Calculated properties

r2SCAN+rVV10 gives CuFr$_{2}$O$_{2}$ [I4/mmm] a field gradient Vzz (Fr) of 15.9 ×10²¹ V/m², a field gradient's asymmetry (Fr) of 0.00, a field gradient Vzz (Cu) of -10.8 ×10²¹ V/m², a field gradient's asymmetry (Cu) of 0.00, a quadrupole coupling size (Cu) of 57.3 MHz and a highest NQR line (Cu) of 28.7 MHz.
DFT (r2SCAN) predicts that HfKS$_{2}$F [P2$_{1}$/m] has a field gradient Vzz (K) of -0.91 ×10²¹ V/m², a field gradient's asymmetry (K) of 0.42, a quadrupole coupling size (K) of 1.33 MHz, a highest NQR line (K) of 0.683 MHz, a field gradient Vzz (Hf) of -10.8 ×10²¹ V/m² and a field gradient's asymmetry (Hf) of 0.25.
DFT (r2SCAN) predicts that SnZr$_{2}$SiTe$_{2}$ [P$\bar{4}$m2] has a field gradient Vzz (Si) of -4.53 ×10²¹ V/m², a field gradient's asymmetry (Si) of 0.00, a field gradient Vzz (Te) of -2.27 ×10²¹ V/m² and a field gradient's asymmetry (Te) of 0.07.
DFT (r2SCAN) predicts that Ga$_{3}$Ir$_{2}$RhTi$_{3}$ [P$\bar{6}$2m] has a field gradient Vzz (Ga) of 8.18 ×10²¹ V/m², a field gradient's asymmetry (Ga) of 0.04, a quadrupole coupling size (Ga) of 33.8 MHz and a highest NQR line (Ga) of 16.9 MHz.
DFT (r2SCAN) predicts that ZnNi$_{2}$Y [P6$_{3}$/mmc] has a field gradient Vzz (Zn) of 7.77 ×10²¹ V/m², a field gradient's asymmetry (Zn) of 0.00, a quadrupole coupling size (Zn) of 22.9 MHz and a highest NQR line (Zn) of 6.87 MHz.
DFT (r2SCAN) gives Sr3Ca2Pt2 [C2/m] a field gradient Vzz (Ca) of 1.90 ×10²¹ V/m², a field gradient's asymmetry (Ca) of 0.23, a quadrupole coupling size (Ca) of 1.87 MHz and a highest NQR line (Ca) of 0.399 MHz.
DFT (r2SCAN) predicts that ordered Sn$_{0.5}$Ge$_{0.5}$F$_{3}$ [Fm$\bar{3}$m] has a field gradient Vzz (Sn) of 0.00 ×10²¹ V/m², a field gradient Vzz (Ge) of 0.00 ×10²¹ V/m², a field gradient Vzz (F) of 16.1 ×10²¹ V/m² and a field gradient's asymmetry (F) of 0.00.
DFT (r2SCAN) predicts that PtTi$_{3}$N [Imma] has a field gradient Vzz (N) of -0.16 ×10²¹ V/m², a field gradient's asymmetry (N) of 0.73, a quadrupole coupling size (N) of 0.081 MHz and a highest NQR line (N) of 0.075 MHz.
DFT (r2SCAN) predicts that PdNiGe [P$\bar{6}$2m] has a field gradient Vzz (Ni) of -1.24 ×10²¹ V/m², a field gradient's asymmetry (Ni) of 0.27, a quadrupole coupling size (Ni) of 4.84 MHz, a highest NQR line (Ni) of 2.45 MHz, a field gradient Vzz (Pd) of -2.99 ×10²¹ V/m² and a field gradient's asymmetry (Pd) of 0.83.
DFT (r2SCAN) gives KTlH$_{2}$F$_{4}$ [I422] a field gradient Vzz (K) of -0.44 ×10²¹ V/m², a field gradient's asymmetry (K) of 0.00, a quadrupole coupling size (K) of 0.640 MHz, a highest NQR line (K) of 0.320 MHz, a field gradient Vzz (Tl) of -1.95 ×10²¹ V/m² and a field gradient's asymmetry (Tl) of 0.00.
r2SCAN+rVV10 gives SnYCsBr$_{6}$ [P312] a field gradient Vzz (Cs) of -0.87 ×10²¹ V/m², a field gradient's asymmetry (Cs) of 0.00, a quadrupole coupling size (Cs) of 0.072 MHz, a highest NQR line (Cs) of 0.015 MHz, a field gradient Vzz (Y) of -0.90 ×10²¹ V/m² and a field gradient's asymmetry (Y) of 0.00.
r2SCAN+rVV10 gives BaBiCuSe3 [P21/m] a field gradient Vzz (Ba) of -3.66 ×10²¹ V/m², a field gradient's asymmetry (Ba) of 0.37, a quadrupole coupling size (Ba) of 20.9 MHz, a highest NQR line (Ba) of 10.7 MHz, a field gradient Vzz (Bi) of -11.4 ×10²¹ V/m² and a field gradient's asymmetry (Bi) of 0.14.
DFT (r2SCAN) gives Al$_{3}$Cu$_{4}$Mg$_{2}$ [Cmce] a field gradient Vzz (Mg) of 1.07 ×10²¹ V/m², a field gradient's asymmetry (Mg) of 0.63, a quadrupole coupling size (Mg) of 5.15 MHz and a highest NQR line (Mg) of 1.45 MHz.
r2SCAN+U+rVV10 gives MoOI$_{2}$ [C2/m] a field gradient Vzz (Mo) of -25.4 ×10²¹ V/m², a field gradient's asymmetry (Mo) of 0.07, a quadrupole coupling size (Mo) of 13.5 MHz, a highest NQR line (Mo) of 4.06 MHz, a field gradient Vzz (O) of 1.22 ×10²¹ V/m² and a field gradient's asymmetry (O) of 0.46.
r2SCAN+rVV10 gives SnK$_{2}$SbH [P2$_{1}$/m] a field gradient Vzz (H) of 0.65 ×10²¹ V/m², a field gradient's asymmetry (H) of 0.13, a quadrupole coupling size (H) of 0.045 MHz and a highest NQR line (H) of 0.035 MHz.
DFT (r2SCAN) gives Zr3Sn [Pm-3m] a field gradient Vzz (Zr) of -6.70 ×10²¹ V/m², a field gradient's asymmetry (Zr) of 0.00, a quadrupole coupling size (Zr) of 28.5 MHz, a highest NQR line (Zr) of 8.55 MHz and a field gradient Vzz (Sn) of 0.00 ×10²¹ V/m².
r2SCAN+U gives Mn$_{2}$V$_{3}$SbP$_{6}$O$_{24}$ [P1] a field gradient Vzz (Sb) of 0.56 ×10²¹ V/m², a field gradient's asymmetry (Sb) of 0.78, a quadrupole coupling size (Sb) of 7.29 MHz and a highest NQR line (Sb) of 2.00 MHz.
DFT (r2SCAN) predicts that Mg2InCr3S8 [R-3m] has a field gradient Vzz (Mg) of -0.144 ×10²¹ V/m², a field gradient's asymmetry (Mg) of 0.00, a quadrupole coupling size (Mg) of 0.695 MHz, a highest NQR line (Mg) of 0.208 MHz, a field gradient Vzz (In) of -2.92 ×10²¹ V/m² and a field gradient's asymmetry (In) of 0.00.
r2SCAN+rVV10 gives SnO$_{2}$Se$_{2}$Cl$_{8}$ [C2/c] a field gradient Vzz (Se) of -28.8 ×10²¹ V/m² and a field gradient's asymmetry (Se) of 0.17.
DFT (r2SCAN) predicts that ScMg3Pd12 [P4/mmm] has a field gradient Vzz (Sc) of -0.25 ×10²¹ V/m², a field gradient's asymmetry (Sc) of 0.00, a quadrupole coupling size (Sc) of 1.34 MHz and a highest NQR line (Sc) of 0.288 MHz.
DFT (r2SCAN) predicts that Sn$_{2}$NiMg$_{8}$ [Immm] has a field gradient Vzz (Ni) of -1.73 ×10²¹ V/m², a field gradient's asymmetry (Ni) of 0.93, a quadrupole coupling size (Ni) of 6.78 MHz and a highest NQR line (Ni) of 3.85 MHz.
DFT (r2SCAN) gives W$_{3}$V$_{8}$Zr [P3m1] a field gradient Vzz (Zr) of 2.43 ×10²¹ V/m², a field gradient's asymmetry (Zr) of 0.00, a quadrupole coupling size (Zr) of 10.3 MHz and a highest NQR line (Zr) of 3.10 MHz.
DFT (r2SCAN) gives Zn$_{3}$PdZr$_{2}$ [Fmmm] a field gradient Vzz (Pd) of 9.92 ×10²¹ V/m², a field gradient's asymmetry (Pd) of 0.08, a quadrupole coupling size (Pd) of 158 MHz and a highest NQR line (Pd) of 47.4 MHz.
r2SCAN+U gives YCrP$_{2}$O$_{8}$ [P$\bar{3}$m1] a field gradient Vzz (Y) of -13.4 ×10²¹ V/m², a field gradient's asymmetry (Y) of 0.00, a field gradient Vzz (Cr) of -1.17 ×10²¹ V/m², a field gradient's asymmetry (Cr) of 0.02, a quadrupole coupling size (Cr) of 4.24 MHz and a highest NQR line (Cr) of 2.12 MHz.